First-principles data

[DFT (r2SCAN)] Cu2MnTe2 (F-43m): computed dE_g^dir/d ln V = 0.65 eV, slope of ln(magnetic moment) vs. ln(volume) = 0.21, bulk modulus of elasticity = 63.8 GPa
[r²SCAN+rVV10] trigonal ordered Mg0.5Hg0.5Te (P3m1, no. 156): computed dE_g^dir/d ln V = -2.12 eV, bulk modulus of elasticity = 38.4 GPa
[r²SCAN+rVV10] monoclinic C10H12La2O16 (P21/c, no. 14): computed dE_g^dir/d ln V = 1.02 eV, bulk modulus of elasticity = 40.5 GPa